At the DFT-r2SCAN level, the (110) surface of NaPb3 (space group Pm-3m) (ending in half a plane of Pb over NaPb) shows a workfunction of 3.7 eV.

According to DFT (LDA), a (0001)-oriented slab of BaSn₃ (about 8 Å thick) (remark: doubtful) has a workfunction of 3.5 eV.

According to DFT-r2SCAN, the (111) surface plane of TbCoC₂ (space group Amm2, #38) (top layer Co, then Tb) has a workfunction of 3.2 eV.

At the DFT-HSE06 level, the (010) surface of MnNi5 (space group Cmmm) (15.7 Å film) (remark: doubtful) shows a workfunction of 4.4 eV.

At the DFT-r2SCAN level, the (100) surface plane of LaNi₂In₂ (space group C2/m, #12) (no spin) shows a workfunction of 2.9 eV.

At the DFT-r2SCAN level, the (101) surface plane of MgHg₂ (space group I4/mmm, #139) (top layer Hg, then Mg) shows a workfunction of 4.2 eV.

According to DFT-PBEsol, the (021) surface plane of dititanium nitride (space group Cmcm, #63) has a workfunction of 3.2 eV.

According to DFT-r2SCAN, the (415̄0) surface plane of Ti₆Ru₇Be (space group R3̄, #148) has a workfunction of 4.2 eV.

According to DFT-r2SCAN, the (101) surface of Zr2NbZn (space group P4/mmm) (ending in half a plane of Nb over Zr) has a workfunction of 3.5 eV.

At the DFT-r2SCAN level, the (001) surface plane of Ge₇Si₂₅ (space group P1, #1) (top layer GeSi₃, then GeSi₃ and 4 Si) shows a workfunction of 5.1 eV.

According to DFT-r2SCAN, the (112̄0) surface plane of Tc₃H (space group R3̄c, #167) has a workfunction of 4.7 eV.

At the DFT-r2SCAN level, the (100) surface plane of MnIr₂Co (space group I4̄m2, #119) (5.5 Å film) (remark: doubtful) shows a workfunction of 4.9 eV.